With r2SCAN, we obtain for BiCuI4 (space group P4_122) a total spin moment of 0.00 μB/formula unit.

Calculations on SrCa3Hf4O12 (space group Pm) with r2SCANh yield a total magnetic moment per formula unit of 0.00 μB.

With r2SCAN, we obtain for LiRhBi (space group F-43m) a total spin moment per formula unit of 0.00 μB.

With BEEF-vdW, we obtain for IrRh3Co4Al8 (space group P4/mmm) (remark: another spin order may be lower) a net magnetic moment per formula unit of 0.84 μB.

With r2SCAN, we obtain for TaGaAs (space group P4/nmm) a net magnetic moment per formula unit of 0.00 μB.

Calculations on SiSe (space group Pnma) with optB86b-vdW yield a total spin moment per formula unit of 0.00 μB.

Calculations on Ti4GaGe3Sb3Te (space group P-4m2) with PBEsol yield a magnetic moment of 0.00 μB per formula unit.

With PBEsol, we obtain for Ni3Pd (space group Fm-3m) (remark: another spin order may be lower) a magnetic moment of 1.99 μB/formula unit.

With PBE, we obtain for Zr4Tc (space group I4/m) a total magnetic moment per formula unit of 0.00 μB.

With PBEsol+SOC, we obtain for CsPrS2 (space group R-3m) (remark: other calculations of this phase find no net moment) a net moment of 1.95 μB per formula unit.

With r2SCAN+rVV10, we obtain for cubic SrF2 (space group Fm-3m) a magnetic moment per formula unit of 0.00 μB.

With PBE, we obtain for Cd2CrSbO6 (space group P2_1/c) a total spin moment of 3.0 μB/formula unit.